DFT results

Task: estimate the DFT (PBEsol) result for rhombohedral Al7P4Sb3 [R3].
Answer: unit cell volume (hexagonal axes) 1000 Å³ and number of atoms in the cell 42

Task: estimate the DFT (PBEsol) result for trigonal SnGe2SeTe2 [P-3m1].
Answer: unit cell volume (6 atoms) 155.3 Å³

Q: What does DFT (r2SCAN) give for Sr4ZrRu3O12 [P21/c]?
A: The unit cell volume (40 atoms) is 502.0 Å³.

Task: estimate the DFT (r2SCAN) result for tetragonal Nb8Hf [I4/mmm].
Answer: volume of the unit cell 332.3 Å³ and number of formula units Z 2

Q: What does DFT (PBEsol) give for Zn3S2Se [P3m1]?
A: The unit cell volume is 121.6 Å³, the number of formula units Z is 1 and the volume per atom is 20.26 Å³.

Task: estimate the DFT (r2SCAN) result for SrLiSn [P-6m2].
Answer: unit-cell volume (Z = 1) 85.48 Å³

Q: What does vdW-DF2 give for CHN5O3 [Cc]?
A: The cell volume (Z = 4) is 456.6 Å³.

Task: estimate the r2SCAN+rVV10 result for chalcopyrite ZnSiP2.
Answer: volume of the conventional unit cell (Z = 4) 300.3 Å³

Q: What does PW91 give for tetragonal InGa2AlAs4 [P-4m2]?
A: The unit-cell volume is 200.3 Å³ and the number of formula units Z is 1.

Task: estimate the DFT (r2SCAN) result for B2 RuAl [Pm-3m].
Answer: volume of the unit cell 26.52 Å³ and number of atoms in the cell 2

Task: estimate the PET-OMAD-S (machine-learned potential) result for tetragonal ScPd2Ga [P4/mmm].
Answer: unit cell volume 63.50 Å³, number of formula units Z 1 and volume per atom 15.87 Å³

Task: estimate the DFT (PBEsol) result for NiAl2B2 [P4/mbm].
Answer: conventional cell volume 96.30 Å³ and number of atoms in the cell 10

Task: estimate the DFT (PBEsol) result for NaCu7O4 [P2/m].
Answer: volume of the unit cell 159.6 Å³, number of atoms in the cell 12 and volume per atom 13.30 Å³

Q: What does DFT (PBEsol) give for monoclinic Na3TaNb2O9 [Cm]?
A: The unit cell volume (30 atoms) is 370.1 Å³ and the volume per atom is 12.34 Å³.

Q: What does DFT (r2SCAN) give for rhombohedral UZnAsN [R-3m]?
A: The volume of the conventional unit cell (hexagonal axes) is 423.6 Å³ and the number of atoms in the cell is 24.

Q: What does DFT-LDA give for monoclinic MgZn3SeSTe2 [Pm]?
A: The unit-cell volume (8 atoms) is 197.6 Å³.

Q: What does PET-OMAD-S (machine-learned potential) give for monoclinic Y3Ag2Al [C2/m]?
A: The unit cell volume (12 atoms) is 276.4 Å³ and the volume per atom is 23.03 Å³.

Q: What does PET-OMAD-S (machine-learned potential) give for tetragonal MgCdHg2Te4 [I-42m]?
A: The conventional cell volume is 547.1 Å³ and the number of formula units Z is 2.

Q: What does MACE-MPA-0+D3(BJ) (machine-learned potential) give for cubic Y4MgZnSe8 [F-43m]?
A: The conventional cell volume (56 atoms) is 1519 Å³.

Task: estimate the MACE-MPA-0 (machine-learned potential) result for tetragonal ZnO [P4_2/mmc].
Answer: conventional cell volume (Z = 2) 49.19 Å³

Q: What does DFT-LDA give for orthorhombic GaVO4 [Cmcm]?
A: The unit-cell volume (24 atoms) is 268.6 Å³.

Q: What does DFT (r2SCAN) give for monoclinic Ag6Au2Al [C2/m]?
A: The cell volume V is 309.8 Å³, the number of atoms in the cell is 18 and the volume per atom is 17.21 Å³.

Q: What does r2SCAN+rVV10 give for Be5Se4S [R3m]?
A: The unit cell volume (hexagonal axes) is 1980 Å³, the number of formula units Z is 12 and the volume per atom is 16.50 Å³.

Q: What does PBE+U give for triclinic Mn2FeMoO6 [P1]?
A: The unit cell volume (Z = 1) is 113.9 Å³ and the volume per atom is 11.39 Å³.

Q: What does r2SCAN+U give for hexagonal CuNiO2 [P6_3/mmc]?
A: The unit cell volume (8 atoms) is 84.48 Å³.

Task: estimate the hybrid DFT (HSE06) result for tetragonal Ir3NiSi2 [P-4m2].
Answer: unit-cell volume (6 atoms) 84.30 Å³

Q: What does MACE-MPA-0 (machine-learned potential) give for hexagonal Li2AuCuTe2 [P-6m2]?
A: The cell volume V is 133.5 Å³, the number of atoms in the cell is 6 and the volume per atom is 22.24 Å³.

Task: estimate the DFT (r2SCAN) result for tetragonal In2Ga2PSb3 [P-4m2].
Answer: conventional cell volume 236.5 Å³ and number of formula units Z 1

Task: estimate the PBE+D3(BJ) result for hexagonal WMoSe2Te2 [P-6m2].
Answer: cell volume 130.6 Å³ and number of formula units Z 1

Task: estimate the DFT (r2SCAN) result for rhombohedral NiCr2SnO6 [R3].
Answer: volume of the conventional unit cell (hexagonal axes) 310.2 Å³, number of formula units Z 3 and volume per atom 10.34 Å³

Task: estimate the r2SCAN-L result for rhombohedral La2PtAl3 [R-3m].
Answer: unit cell volume (hexagonal axes, 18 atoms) 379.7 Å³

Task: estimate the hybrid DFT (HSE06) result for Ta2Nb2CN [P3m1].
Answer: unit cell volume (Z = 1) 81.46 Å³ and volume per atom 13.58 Å³